crystal & symmetry & theory & remark & result \\
\hline
Hf1 O6 Se2 & R3, No. 146 & r²SCAN+rVV10 & - & formation energy -1.80 eV per atom \\
Sc2Ag2Zn15 & R-3m & DFT (r2SCAN) & - & states at the Fermi level per eV per atom of its element (Sc 3d) 1.34; states at the Fermi level per eV per atom of its element (Ag 4d) 0.034; states at the Fermi level per eV per atom of its element (Zn 3d) 0.008 \\
As1 Ge1 Ta1 & P4/nmm, No. 129 & DFT (r2SCAN) & - & mean Bader charge (Ta) 1.34 e; mean Bader charge (Ge) -0.46 e; mean Bader charge (As) -0.88 e \\
Cd1 Lu1 Sn1 & I4/mmm, No. 139 & DFT (r2SCAN) & - & mean Bader charge (Lu) 1.51 e; mean Bader charge (Cd) -0.18 e; mean Bader charge (Sn) -1.33 e \\
NaYbS2 & R-3m & DFT (r2SCAN) & - & states at Fermi level with spin-orbit coupling 0.53 per eV per atom \\
Cs2 F6 Pu1 & P-3m1, No. 164 & DFT (r2SCAN) & - & volume 20.7 Å³ per atom \\
Ca3NiGa3Si2 & P-62m & DFT (r2SCAN) & - & field gradient Vzz (Ca) -1.06 ×10²¹ V/m²; field gradient's asymmetry (Ca) 0.41; quadrupole coupling size (Ca) 1.04 MHz; highest NQR line (Ca) 0.220 MHz; field gradient Vzz (Ni) 3.91 ×10²¹ V/m²; field gradient's asymmetry (Ni) 0.00 \\
Co3 Pd5 & P4/mmm, No. 123 & r²SCAN + SOC & - & spin magnetisation 0.84 T \\
Mg4 O1 Te3 & R3m, No. 160 & N12 & doubtful & mean electronic relative permittivity 5.765; long-wavelength refractive index (mean over directions) 2.401 \\
Be4Mg3Se2Te5 & R3m & PET-MAD-S 1.6+D3(BJ) (machine-learned potential) & without LO-TO splitting & highest zone-center phonon 525 cm⁻¹ \\
film of TiSi2(001) [Cmcm] on CdSiAs2(110) & - & r²SCAN+rVV10 & this method failed a lab check: work of separation & work of separation 1.37 J/m² \\
Ba2 Ga1 Pt1 & R3m, No. 160 & r²SCAN+rVV10 & - & formation energy -0.68 eV per atom \\